crystal & symmetry & system & functional & surface ionization energy [eV] \\
\hline
ilmenite-type LiNbO3 & R-3 & (10-17) surface, ending in O over half a plane of Li, O and Nb2O2, from the bulk band edges & HSE06 & 8.41 \\